Au4Be3 [I4/mmm, No. 139] was studied in r²SCAN, where its real permittivity ε′ at 633 nm equals -17 and its dielectric loss factor ε″ at 633 nm wavelength equals 22. O13Te6Zn [R-3, No. 148] (T = 300 K) was studied in r²SCAN, where its a-axis κph within one 100 nm crystallite equals 1.2 W/(m·K), its b-axis lattice thermal conductivity of a single 100 nm grain equals 1.2 W/(m·K) and its κL ∥ c (within one 100 nm grain) equals 0.91 W/(m·K). Within r²SCAN, ordered AlAs0.5P0.5 [I-42d, No. 122] (T = 600 K) is found to have a κL,a of 20 W/(m·K), a lattice thermal conductivity along [010] of 20 W/(m·K) and a lattice thermal conductivity along the c axis of 19 W/(m·K). Within r²SCAN, As2CoCr [P-3m1, No. 164] is found to have an imaginary part of the interband dielectric function at 0.5 eV of 26, an imaginary part of the interband dielectric function at 0.75 eV of 24, an imaginary part of the interband dielectric function at 1 eV of 21, an imaginary part of the interband dielectric function at 1.25 eV of 18, an imaginary part of the interband dielectric function at 1.5 eV of 16 and an imaginary part of the interband dielectric function at 2 eV of 15. Within r²SCAN, C2CoEr [Amm2, No. 38] is found to have a plasma frequency ωp of 2.3 eV, a ⟨v_F²⟩^(1/2) of 0.25 ×10⁶ m/s, a logarithmic moment ωln of the Eliashberg function of 33 meV, a root-mean-square phonon energy ħω_2 weighted by electron–phonon coupling of 47 meV, a product λ⟨ω²⟩ of electron-phonon coupling strength and mean-square phonon energy of 620 meV² and a phonon energy at 50% of the integrated e-ph coupling strength λ of 33 meV. Within r²SCANh, Ca6NaNi3O12 [C2, No. 5] is found to have a mean atomic volume of 11.3 Å³ per atom. As2CoLaNi [F222, No. 22] was studied in r²SCAN (remark: doubtful: it relaxed to a cell whose proportions differ from the given one's by over 8%), where its calculated VBM–CBM gap equals 0.00 eV. Within r²SCAN+rVV10 with HSE06 band edges, cubic barium stannate (110) contacted by monoclinic niobium triselenide (001) (remark: this method failed a lab check: a barrier's change between two metals on one substrate) is found to have an n-type barrier height of -0.242 eV and a p-type barrier height of 2.83 eV.